{"compound": "orthorhombic hafnia", "space_group": "Pnma", "method": "DFT (r2SCAN)", "unit-cell volume (12 atoms) [Å³]": 168.7}
{"compound": "cubic SnTiO₃", "method": "SevenNet-l3i5 (machine-learned potential)", "unit-cell volume [Å³]": 61.67, "number of formula units Z": 1}
{"compound": "monoclinic Na₂PdC₄", "space_group": "C2/m", "method": "HSEsol", "unit-cell volume (Z = 2) [Å³]": 212.5}
{"compound": "orthorhombic Sr₄Cu₄Bi₃Sb", "space_group": "Imm2", "method": "hybrid DFT (HSE06)", "unit-cell volume (24 atoms) [Å³]": 661.1}
{"compound": "Rh3Sn", "space_group": "Pm-3m", "method": "DFT (r2SCAN)", "unit-cell volume (4 atoms) [Å³]": 60.64, "volume per atom [Å³]": 15.16}
{"compound": "CsMgCuSe2", "space_group": "Cmme", "method": "DFT (r2SCAN)", "unit-cell volume (20 atoms) [Å³]": 579.6}
{"compound": "tetragonal SrPdRuGe₂", "space_group": "I4̄m2", "method": "AM05", "unit-cell volume (Z = 2) [Å³]": 188.4}
{"compound": "rutile germania", "method": "r2SCAN+U", "unit-cell volume (Z = 2) [Å³]": 55.86}
{"compound": "CdZnTe2", "space_group": "P-4m2", "method": "DFT (LDA)", "unit-cell volume (4 atoms) [Å³]": 118.1}
{"compound": "cubic Mo₆SnAs", "space_group": "Pm3̄", "method": "PET-OMAD-S (machine-learned potential)", "unit-cell volume [Å³]": 124.1, "number of atoms in the cell": 8}
{"compound": "rhombohedral LuRbO₂", "space_group": "R3̄m", "method": "DFT (r2SCAN)", "unit-cell volume (hexagonal axes, Z = 3) [Å³]": 223.5}
{"compound": "tetragonal CsY(BH₄)₄", "space_group": "I4₁/a", "method": "DFT (r2SCAN)", "unit-cell volume [Å³]": 1069, "number of formula units Z": 4, "volume per atom [Å³]": 12.15}
{"compound": "LaFe2Ge2", "space_group": "I4/mmm", "method": "DFT (r2SCAN)", "unit-cell volume (Z = 2) [Å³]": 183.2}
{"compound": "tetragonal BaMgSi", "space_group": "P4/nmm", "method": "r2SCAN+rVV10", "unit-cell volume [Å³]": 167.9, "number of formula units Z": 2, "volume per atom [Å³]": 27.98}
{"compound": "orthorhombic palladium phosphide sulfide", "space_group": "Pbcn", "method": "HSE06+D3", "unit-cell volume [Å³]": 436.6, "number of formula units Z": 8}
{"compound": "rhombohedral InGaN₂", "space_group": "R3̄m", "method": "rev-vdW-DF2", "unit-cell volume (hexagonal axes, 12 atoms) [Å³]": 137.4}
{"compound": "cubic Ti₄Co₂N", "space_group": "Fd3̄m", "method": "DFT (r2SCAN)", "unit-cell volume [Å³]": 1413, "number of atoms in the cell": 112, "volume per atom [Å³]": 12.62}
{"compound": "trigonal Sr₁₈Zn₃₅Si₃P₃₄", "space_group": "P3m1", "method": "LAK", "unit-cell volume (Z = 1) [Å³]": 1917, "volume per atom [Å³]": 21.30}
{"compound": "trigonal HfWN₂", "space_group": "P3m1", "method": "PET-OMat-S (machine-learned potential)", "unit-cell volume [Å³]": 53.85, "number of formula units Z": 1}
{"compound": "Mg2Sc2Ni", "space_group": "Fmmm", "method": "DFT-PBEsol", "unit-cell volume (20 atoms) [Å³]": 395.0}
{"compound": "tetragonal TbCo₉Si₄", "space_group": "I4/mcm", "method": "DFT-PBE", "unit-cell volume (56 atoms) [Å³]": 677.0}
{"compound": "rhombohedral Zr₂AuGa₃", "space_group": "R3̄m", "method": "DFT-PBEsol", "unit-cell volume (hexagonal axes, 18 atoms) [Å³]": 307.5}
{"compound": "Pd5Sn", "space_group": "R32", "method": "DFT (r2SCAN)", "unit-cell volume (hexagonal axes) [Å³]": 281.3, "number of atoms in the cell": 18}
{"compound": "LaTaN2O", "space_group": "Ima2", "method": "DFT (r2SCAN)", "unit-cell volume [Å³]": 265.7, "number of formula units Z": 4}
{"compound": "C26H12S8", "space_group": "P-1", "method": "SevenNet-l3i5+D3(BJ) (machine-learned potential)", "unit-cell volume [Å³]": 1169, "number of formula units Z": 2, "volume per atom [Å³]": 12.71}
{"compound": "trigonal Sn₂Ge₅Si", "space_group": "P3m1", "method": "DFT (r2SCAN)", "unit-cell volume [Å³]": 203.6, "number of formula units Z": 1}
{"compound": "rhombohedral TiHfCN", "space_group": "R3m", "method": "DFT-PBE", "unit-cell volume (hexagonal axes) [Å³]": 132.3, "number of formula units Z": 3, "volume per atom [Å³]": 11.03}
{"compound": "orthorhombic Pd₂AuCu₂", "space_group": "Cmcm", "method": "hybrid DFT (HSE06)", "unit-cell volume [Å³]": 285.6, "number of formula units Z": 4, "volume per atom [Å³]": 14.28}
{"compound": "orthorhombic B₄CN₄", "space_group": "Amm2", "method": "DFT-PBE", "unit-cell volume (36 atoms) [Å³]": 457.2}
{"compound": "rhombohedral Th₂GeSe", "space_group": "R3̄m", "method": "r2SCAN+rVV10", "unit-cell volume (hexagonal axes) [Å³]": 326.4, "number of formula units Z": 3}
{"compound": "cinnabar-type mercury(II) oxide", "method": "HSE06+D3", "remark": "doubtful: two programs disagree under rev-vdW-DF2", "unit-cell volume [Å³]": 103.6, "number of formula units Z": 3, "volume per atom [Å³]": 17.26}
{"compound": "rhombohedral PtRh", "space_group": "R3̄m", "method": "DFT (r2SCAN)", "unit-cell volume (hexagonal axes, 6 atoms) [Å³]": 87.39}